Simulation summary

formula & symmetry & system & functional & remark & result \\
\hline
Sr3SnSe4 & P4/mmm & - & r2SCAN+SOC & The undoped crystal's own electrons and holes change the coefficient by 10 μV/K or more up to 10¹⁸ per cm³ at 900 K, and the second set's often at heavier doping and lower temperature too. Those values hang on the gap, and on giving electrons and holes the same relaxation time. r2SCAN usually makes a gap too narrow. HSE06 gives these bands a gap of 0.96 eV & intrinsic Seebeck coefficient along the a axis at 600 K 37 uV/K; intrinsic Seebeck coefficient along the a axis at 900 K 17 uV/K; Seebeck coefficient Sc of the undoped material at 600 K -45 uV/K \\
Sn2TeSe6 & C2/m & - & r2SCAN and r2SCAN+rVV10 & - & static relative permittivity 36 \\
La2MnIn8 & P4/mmm & - & DFT (r2SCAN) & metallic, and in good metals electrons carry most of the heat & bulk/shear modulus ratio 1.71; longitudinal acoustic velocity 3.63 km/s; speed of sound (transverse waves) 2.08 km/s; Debye-averaged speed of sound 2.31 km/s; Debye temperature 232 K; κ_min 0.49 W/m·K \\
Bi2OSe2 & P4/nmm & holes in the valence band & r2SCAN+SOC & The undoped crystal's own electrons and holes change the coefficient by 10 μV/K or more up to 10¹⁹ per cm³ at 600 K and up to 10²⁰ at 900 K, and the second set's often at heavier doping and lower temperature too. Those values, of which some even have their sign reversed, hang on the gap, and on giving electrons and holes the same relaxation time. r2SCAN usually makes a gap too narrow. HSE06 gives these bands a gap of 0.48 eV & peak thermoelectric power factor per relaxation time at room temperature for a thermopower magnitude of 100 μV/K or more 12 ×10¹⁰ W/(m K² s); peak thermoelectric power factor per relaxation time at 600 K for a thermopower magnitude of 100 μV/K or more 32 ×10¹⁰ W/(m K² s) \\
4H-SiC & P63mc & P on Si's site next to Sc on Si's site & hybrid DFT (HSE06) & - & pairing energy (energy released on pairing) for (P(Si)-Sc(Si))^• from P(Si)^• + Sc(Si)^× 0.21 eV; pairing energy (energy released on pairing) for (P(Si)-Sc(Si))^× from P(Si)^• + Sc(Si)′ 0.52 eV \\
Mo2O4(P2O7) & Pnma & O vacancy, site 4c at 0.05 0.25 0.08 & hybrid DFT (HSE06) & further charges may be stable & trap level Et − Ev (2+/+) 1.78 eV; trap depth Ec − Et (2+/+) 2.44 eV; trap level Et − Ev (+/0) 3.25 eV \\
CaAl2Te4 & P4/nbm & under biaxial strain of -1% in the (001) plane & DFT-PBEsol & - & softest optical mode frequency at q = 0 (negative if unstable) 52.97 cm^-1 \\
Zr3CoN & Cmcm & - & DFT (r2SCAN) & - & product of resistivity and electron mean free path along the least favourable axis 32.6 ×10⁻¹⁶ Ω m²; current spin polarisation P 22 % \\
low-temperature Ag7PS6 argyrodite & - & point defect S(i) & r2SCAN with HSE06 band edges & further charges may be stable & no. of unpaired e⁻ (charge +1) 1; no. of unpaired e⁻ (charge 0) 0.00; no. of unpaired e⁻ (charge -2) 0.00 \\
antifluorite Na2Se & Fm-3m & Cl on Se's site, in the growth that favours it most & r2SCAN+rVV10 with HSE06 band edges & - & formation energy (EF = Eg/2) -0.50 eV \\
C4H8BF4LiO & P21/c & - & r2SCAN+rVV10 & - & elastic modulus c11 18.5 GPa; elastic modulus c12 7.8 GPa; elastic modulus c13 6.9 GPa; elastic modulus c22 27.8 GPa; elastic modulus c23 7.3 GPa; elastic modulus c33 19.9 GPa \\
Cu2Te3 (2 0 -1) & C2/m & - & r2SCAN+rVV10 & - & surface energy 0.4 J/m^2 \\
Ag2B2SeS3 & C2 & Se on B's site & r2SCAN with HSE06 band edges & - & trap level Et − Ev (+/0) 0.65 eV; trap depth Ec − Et (+/0) 2.10 eV; trap level Et − Ev (0/−) 0.81 eV; trap depth Ec − Et (0/−) 1.93 eV; trap level Et − Ev (−/2−) 2.00 eV; trap depth Ec − Et (−/2−) 0.74 eV \\
Pr2Ta2O7Cl2 & C2/m & (100) surface, ending in Cl (out of OCl) over Pr, O (out of OCl) and O, from the bulk band edges & hybrid DFT (HSE06) & 4f levels left out & surface electron affinity 4.2 eV \\
SmBi2O4Cl & P4/mmm & - & r2SCAN+SOC & - & thermopower S (undoped, T = 900 K) -595 uV/K \\
LuSeI & Pmmn & - & r2SCAN+rVV10 & - & ΔE_hull 0.0 meV/atom; cohesive energy Ec 4.77 eV per atom; crystal density 6.33 g/cm³; energy of formation including the spin-orbit interaction -1.842 eV per atom \\